[r2SCANh] Ca23HfSn4O32 (space group Amm2, #38): cell volume V (120 atoms) = 1722 Å³
[DFT-r2SCAN] Zn4Pt2GaSi (space group P-6m2, #187): volume of the conventional unit cell = 122.5 Å³, number of atoms in the cell = 8, volume per atom = 15.31 Å³
[GFN1-xTB (tight binding)] WMoS4 (space group P-6m2) (remark: doubtful: it relaxed to a cell whose proportions differ from the given one's by over 8%): volume of the unit cell = 103.8 Å³, number of formula units Z = 1
[PET-OMat (a learned potential that was trained on PBE), at its own relaxed structure and not DFT's] lithium nitrate (space group R-3c, #167): cell volume V (hexagonal axes) = 299.4 Å³, number of formula units Z = 6
[r2SCAN+SOC] K2NaLuF6 (space group I4/m, #87): unit cell volume = 318.0 Å³, number of atoms in the cell = 20, volume per atom = 15.90 Å³
[r2SCAN+D3(BJ)] ZrSeTe (space group P-3m1): cell volume V = 169.6 Å³, number of formula units Z = 2
[DFT-r2SCAN] K2PtIrTe4 (space group P-3m1): volume of the unit cell = 230.0 Å³, number of formula units Z = 1
[MACE-MPA-0 (machine-learned potential)] Cd6Se5Te (space group R3, #146): cell volume (hexagonal axes, 36 atoms) = 1127 Å³
[DFT-PBE] Mg5Be2B12 (space group R-3m, #166): volume of the unit cell (hexagonal axes, 57 atoms) = 517.0 Å³, volume per atom = 9.070 Å³
[PET-OMat-S (machine-learned potential)] Pb2PH (space group P3m1, #156): volume of the unit cell (Z = 1) = 103.3 Å³
[DFT-HSE06] CoIr3Sb4Te4 (space group R3, #146): unit cell volume (hexagonal axes) = 773.7 Å³, number of atoms in the cell = 36, volume per atom = 21.49 Å³
[SOGGA] Sr2CuNiO3Se (space group P4/nmm): volume of the conventional unit cell (16 atoms) = 233.8 Å³, volume per atom = 14.61 Å³